Within Boltzmann equation in the hybrid HSE06, calcium pyroantimonate (Imma, #74) is found to have a fractional contribution of the wave-like channel to κph at room temperature (BTE, HSE06 force constants) of 24.00 %, a κL anisotropy (max/min) at room temperature from the HSE06 phonon BTE of 1.36, a HSE06 Boltzmann-transport lattice thermal conductivity κl along the poorest-conducting direction at room temperature of 2.41 W m-1 K-1, a mean frequency-normalised phonon linewidth at room temperature from HSE06 Boltzmann transport of 4.80 % and a κl,avg (HSE06, T = 300 K) of 2.81 W m-1 K-1.
La2BeO4 (Pnma) was studied in Boltzmann equation in the hybrid HSE06, where its fractional contribution of the wave-like channel to κph at room temperature (BTE, HSE06 force constants) equals 9.00 %, its κL anisotropy (max/min) at room temperature from the HSE06 phonon BTE equals 1.90, its HSE06 Boltzmann-transport lattice thermal conductivity κl along the poorest-conducting direction at room temperature equals 2.98 W m-1 K-1, its mean frequency-normalised phonon linewidth at room temperature from HSE06 Boltzmann transport equals 2.90 %, its mean phonon thermal conductivity at room temperature from Boltzmann transport with the HSE06 hybrid functional equals 3.92 W m-1 K-1 and its κl,avg (HSE06, T = 300 K, grain size 20 nm) equals 1.77 W m-1 K-1.